Calculated properties

Compound & Symmetry & System & Theory & Remark & Result & observed \\
\hline
YF₃(010)/AuBr(001) interface & - & - & r2SCAN+rVV10 & - & work of separation 0.207 J/m²; shortest distance across 2.99 Å; interface dipole 0.134 eV & - \\
CsGaSe₂-mC64 & C2/c, no. 15 & - & r2SCAN+rVV10 shifted to the HSE06 gap & - & refractive index at 589 nm (perpendicular to the ab plane) 2.30; refractive index at 589 nm (along a) 2.34; refractive index at 589 nm (along b) 2.34 & - \\
ZrAuCu₄ & F4̄3m, no. 216 & +1.6% isotropic strain within the (111) plane & EAM (force field) & - & lowest optical phonon at the zone centre (negative if imaginary) 68.46 cm⁻¹ & - \\
Hf₃InP & Cmcm, no. 63 & - & DFT-r2SCAN & - & field gradient Vzz (In) 8.94 ×10²¹ V/m²; field gradient's asymmetry (In) 0.46; quadrupole coupling size (In) 167 MHz; highest NQR line (In) 27.4 MHz; field gradient Vzz (P) -0.56 ×10²¹ V/m²; field gradient's asymmetry (P) 0.31 & - \\
LaCdIn₅ & P4/mmm, no. 123 & - & DFT-r2SCAN & - & volume 27 Å³ per atom & - \\
AlVSbO₆ & P4₂nm, no. 102 & (110) face, outermost layer 3 O, subsurface Al₂V₂Sb₂O₆, from the bulk band edges & r2SCAN+U & - & surface ionization energy 7.2 eV & - \\
Ti2Pt2Ni2InAl & P-4m2 & -0.5% uniaxial strain along [001] & DFT-PBEsol & without LO-TO splitting & top optical phonon 328 cm⁻¹ & - \\
BaGa₂SiSe₆ & P1, no. 1 & start: r²SCAN & G₀W₀@r2SCAN & - & least direct gap by G0W0 from r2SCAN 3.72 eV; excess of the least direct gap over the band gap by G0W0 from r2SCAN 0.04 eV & BaGa2SiSe6 (trigonal, R3): band gap = 2.88 eV \\
Cs₂KInCl₆ & R3̄, no. 148 & - & MGGAC & - & calculated smallest direct gap 5.037 eV & - \\
Nb₂V₃Si & R3̄m, no. 166 & - & DFT-r2SCAN & - & mean interband ε2 from 800 to 2500 nm 51 & - \\
B3 BeTe & - & - & the RPA on formation and cohesion (on r2SCAN's orbitals) & - & formation energy by the RPA -0.567 eV per atom; cohesive energy by the RPA 3.27 eV per atom & cohesive energy = 661 kJ/mol (heats of formation) \\
Cs₂SiF₆ & Fm3̄m, no. 225 & - & DFT-r2SCAN & - & rms displacement along one axis at 298 K (Cs) 0.157 Å; rms displacement along one axis at 298 K (Si) 0.140 Å; rms displacement along one axis at 298 K (F) 0.169 Å & - \\
Mn₂TiS₄ & Cm, no. 8 & for T = 300 K & DFT-r2SCAN & - & frequency below which heat is carried in 100 nm grains (50%) 63 cm-1; frequency below which heat is carried in 100 nm grains (90%) 157 cm-1 & - \\
I-42d MgGeAs2(110) on I-42d AgAlSe2(110), fit 2 & - & - & r2SCAN+rVV10 with dielectric-dependent hybrid r2SCAN band edges & this method missed its lab check & valence offset (film less substrate) 0.89 eV; conduction offset (film less substrate) -0.21 eV & - \\
Sr3Pt3Si & C2/m & - & DFT-r2SCAN & - & density 8.29 g/cm³; energy above competing phases 53 meV/atom; cohesive energy 4.80 eV/atom; states at Fermi level 0.36 per eV per atom & - \\
LiAc₄RhO₈ & Cmmm, no. 65 & - & r2SCAN shifted to the HSE06 gap & - & refractive index at long wavelengths 2.12; electronic permittivity 4.51; refractive index at 589 nm 2.22; birefringence at long wavelengths 0.176; birefringence at 589 nm 0.230; onset of direct absorption at 1 per μm 1.86 eV & - \\
HfZrTiNi₂Pd₂As₄ & Pm, no. 6 & - & HSE06 + spin-orbit coupling & - & undoped Seebeck coefficient with scattering by density of states (300 K) 5 μV/K; undoped Seebeck coefficient with scattering by density of states (600 K) -2 μV/K; undoped Seebeck coefficient with scattering by density of states (900 K) 2 μV/K & - \\
SnSe₂(0001)/CuGaSe₂(101) heterojunction & - & - & r2SCAN+rVV10 with HSE06 band edges & - & valence offset (film less substrate) -0.562 eV; conduction offset (film less substrate) -0.657 eV & - \\
Ba₂Fe₂Ti₄O₁₃ & C2/m, no. 12 & for T = 600 K & r2SCAN+U & - & lattice thermal conductivity 2.4 W/(m K); isotopically pure lattice thermal conductivity 2.4 W/(m K); lattice thermal conductivity in 100 nm grains 2.1 W/(m K); lattice thermal diffusivity 0.79 mm²/s; isochoric heat capacity 3.01 MJ/(m³ K); heat capacity weighted anharmonic linewidth percent of frequency 6.5 & - \\
YBiTe & P4/nmm, no. 129 & - & r2SCAN+rVV10 & - & field gradient Vzz (Y) -0.94 ×10²¹ V/m²; field gradient's asymmetry (Y) 0.00; field gradient Vzz (Bi) -88.2 ×10²¹ V/m²; field gradient's asymmetry (Bi) 0.00; quadrupole coupling size (Bi) 900 MHz; highest NQR line (Bi) 150 MHz & - \\
Ge₂O₃(SO₄) & Pmn2₁, no. 31 & - & r2SCAN+rVV10 & - & gap slope with pressure 20.7 meV/GPa; calculated gap slope with log volume -0.29 eV; calculated least direct gap slope with log volume 0.78 eV; hydrostatic bulk modulus 14.0 GPa & - \\
Ti₄ZnN₂ & Cmcm, no. 63 & (001) face & DFT-r2SCAN & - & surface energy 2.3 J/m² & - \\
AgCo₂F₁₂ & P1̄, no. 2 & - & r2SCAN+U+rVV10 shifted to the HSE06 gap & - & calculated onset above band gap 0.11 eV; onset of direct absorption at 10 per μm 1.97 eV; efficiency of an ideal solar cell 0.5 μm thick by direct absorption 22.2 % & - \\
YScIrO₆ & P3̄1c, no. 163 & for T = 600 K & DFT-r2SCAN & - & frequency below which heat is carried in 100 nm grains (50%) 67 cm-1; frequency below which heat is carried in 100 nm grains (90%) 195 cm-1 & - \\